* Ti₂FeGe₂ (space group C2/m): DFT-r2SCAN unit-cell volume (Z = 4) 302.8 Å³
* YBiHf₂O₈ (space group P1): DFT-r2SCAN unit-cell volume (12 atoms) 150.6 Å³, volume per atom 12.55 Å³
* K2MnF6 (space group Fm-3m): DFT-PBEsol unit-cell volume 539.5 Å³, number of formula units Z 4
* perovskite-type cadmium metagermanate: r²SCAN+D3(BJ)-ATM unit-cell volume 204.1 Å³, number of formula units Z 4
* La₃Pd₇Ge₂ (space group I4/mmm): DFT-r2SCAN unit-cell volume 485.0 Å³, number of formula units Z 2
* Pb₂YOsO₆ (space group C2/m): DFT-r2SCAN unit-cell volume 280.6 Å³, number of atoms in the cell 20
* ZnY₂Sc (space group P4/mmm): MS-B86bl unit-cell volume (4 atoms) 106.0 Å³
* Zr₃PtSe₈ (space group P3̄m1): r²SCAN+D3(BJ) unit-cell volume (12 atoms) 293.0 Å³